DFT results

Formula & Space group & Theory & Result \\
\hline
germanium monotelluride & P$\bar{4}$3m & r2SCAN+D4 & unit cell volume 209.8 Å³; number of formula units Z 4 \\
strontium calcium cadmium oxide (SrCaCd$_2$O$_4$) & I4/mmm & PET-OMat-S (machine-learned potential) & unit cell volume 250.2 Å³; number of formula units Z 2; volume per atom 15.64 Å³ \\
Sn3SSeTe & Imm2 & revPBE & unit cell volume 358.8 Å³; number of formula units Z 2 \\
TaVCN & Pmm2 & rVV10 & unit cell volume 82.87 Å³; number of formula units Z 2; volume per atom 10.36 Å³ \\
cobalt nickel silicide (CoNi$_4$Si$_{10}$) & R$\bar{3}$m & GFN1-xTB (tight binding) & unit cell volume (hexagonal axes, Z = 3) 658.5 Å³ \\
intermetallic NiAl$_4$ & R$\bar{3}$m & r2SCAN & unit cell volume (hexagonal axes) 217.1 Å³; number of formula units Z 3 \\
iron cobalt silicide (Fe$_6$CoSi) & R3m & r2SCAN+rVV10 & unit cell volume (hexagonal axes) 269.5 Å³; number of atoms in the cell 24; volume per atom 11.23 Å³ \\
intermetallic WAl$_4$ & Cm & r2SCAN & unit cell volume 474.4 Å³; number of formula units Z 6 \\
In$_3$AlP$_2$As$_2$ & Pm & PBE & unit cell volume (8 atoms) 212.7 Å³ \\
MgAgAs-type hafnium nickel stannide & - & OFR2 & unit cell volume (Z = 4) 220.9 Å³; volume per atom 18.41 Å³ \\
Mn3Fe2Co & Cmm2 & MACE-MPA-0 (machine-learned potential) & unit cell volume 131.9 Å³; number of atoms in the cell 12 \\
calcium tin germanide (CaSn$_2$Ge$_2$) & P$\bar{3}$m1 & r2SCAN & unit cell volume (5 atoms) 131.5 Å³; volume per atom 26.30 Å³ \\
CsAuF2 & P4/mmm & r2SCAN & unit cell volume 99.44 Å³; number of atoms in the cell 4 \\
BaMgAuAg & R3m & r2SCAN & unit cell volume (hexagonal axes) 332.6 Å³; number of formula units Z 3 \\
Co2Pd2SiGe & P3m1 & PBEsol & unit cell volume 76.23 Å³; number of formula units Z 1 \\
MgAl2SiAs4 & I-42m & r2SCAN & unit cell volume (Z = 2) 370.1 Å³ \\
GaAlAsSb & Pm & WC & unit cell volume 210.4 Å³; number of formula units Z 2 \\
Al4GaN5 & Immm & PBEsol & unit cell volume (20 atoms) 170.2 Å³; volume per atom 8.510 Å³ \\
calcium gold silicide (CaAu$_2$Si$_2$) & I4/mmm & PBEsol & unit cell volume 185.3 Å³; number of atoms in the cell 10 \\
Pd$_6$Si$_2$Ge & P$\bar{6}$ & PBE & unit cell volume 133.2 Å³; number of formula units Z 1 \\
intermetallic In$_6$GaSn$_2$ & C2/m & r2SCAN & unit cell volume 463.8 Å³; number of formula units Z 2 \\
intermetallic MoPb$_2$ & I4/mcm & r2SCAN+SOC & unit cell volume 271.4 Å³; number of formula units Z 4 \\
manganous nitrate & Pa$\bar{3}$ & r2SCAN & unit cell volume (Z = 4) 448.2 Å³; volume per atom 12.45 Å³ \\
ZrTiPt & I4mm & PBEsol & unit cell volume 104.8 Å³; number of atoms in the cell 6; volume per atom 17.47 Å³ \\